Simulation summary

Ca₂TeCl₂ in P3̄m1; Boltzmann equation in r²SCAN+rVV10; relative coherence contribution to the lattice thermal conductivity at 300 K (dispersion-corrected r2SCAN) 10.32 %; κ_L anisotropy (max/min) at 300 K from the r²SCAN phonon BTE 1.13; minimum principal component of κ_ph(300 K) from the BTE at the r²SCAN level 2.00 W/mK; r2SCAN+vdW average phonon linewidth-to-frequency ratio at 300 K 4.9 %; direction-averaged lattice contribution to the thermal conductivity at 300 K from Boltzmann transport theory at the r2SCAN level 2.09 W/mK